DFT results

RbNaMg2P2 in P4mm by r2SCAN+rVV10 shifted to the HSE06 gap => zero-frequency electronic refractive index 2.48, optical permittivity ε$_{opt}$ 6.13, refractive index at 589 nm 2.85, long-wavelength birefringence 0.016, refractive-index anisotropy at 589 nm 0.043, direct-transition absorption onset at α = 1 × 10⁴ cm⁻¹ 2.05 eV